Calculated properties

| Formula | Space group | Theory | Result |
|---|---|---|---|
| ordered FeTe0.5Se1.5 | Pm | r2SCAN meta-GGA | elastic stiffness constant C44 31.7 GPa; elastic stiffness constant C55 35.9 GPa; elastic stiffness constant C66 30.8 GPa; elastic stiffness constant C15 0.9 GPa; elastic stiffness constant C25 -4.4 GPa; elastic stiffness constant C35 -5.7 GPa |
| Bi2O(SO4)2 | P-1 | r2SCAN meta-GGA | elastic stiffness constant C11 121 GPa; elastic stiffness constant C12 19.0 GPa; elastic stiffness constant C13 16.0 GPa; elastic stiffness constant C22 81.5 GPa; elastic stiffness constant C23 22.9 GPa; elastic stiffness constant C33 81.1 GPa |
| Gd3CuO6 | P-1 | r2SCAN meta-GGA | elastic stiffness constant C44 54.0 GPa; elastic stiffness constant C55 85.5 GPa; elastic stiffness constant C66 48.3 GPa; elastic stiffness constant C14 4.8 GPa; elastic stiffness constant C15 -7.0 GPa; elastic stiffness constant C16 -9.4 GPa |
| Ca2PtSn3 | Cm | r2SCAN meta-GGA | elastic stiffness constant C44 26.0 GPa; elastic stiffness constant C55 24.0 GPa; elastic stiffness constant C66 26.4 GPa; elastic stiffness constant C15 2.8 GPa; elastic stiffness constant C25 14.2 GPa; elastic stiffness constant C35 2.1 GPa |
| SrNb5Se8 | C2/m | r2SCAN meta-GGA | elastic stiffness constant C11 149 GPa; elastic stiffness constant C12 41.3 GPa; elastic stiffness constant C13 66.0 GPa; elastic stiffness constant C22 169 GPa; elastic stiffness constant C23 48.4 GPa; elastic stiffness constant C33 143 GPa |
| K2Co(SeO4)2·2H2O | P-1 | r²SCAN+U | elastic stiffness constant C24 7.7 GPa; elastic stiffness constant C25 -0.1 GPa; elastic stiffness constant C26 0.2 GPa; elastic stiffness constant C34 7.7 GPa; elastic stiffness constant C35 -1.1 GPa; elastic stiffness constant C36 -0.5 GPa |
| Ba2NiPtO6 | Fm-3m | r²SCAN+U | elastic stiffness constant C11 217 GPa; elastic stiffness constant C12 101 GPa; elastic stiffness constant C44 81.0 GPa |
| BaLa2MgCo | P4/mmm | r2SCAN meta-GGA | elastic stiffness constant C11 63.2 GPa; elastic stiffness constant C12 30.6 GPa; elastic stiffness constant C13 14.4 GPa; elastic stiffness constant C33 57.2 GPa; elastic stiffness constant C44 17.0 GPa; elastic stiffness constant C66 18.9 GPa |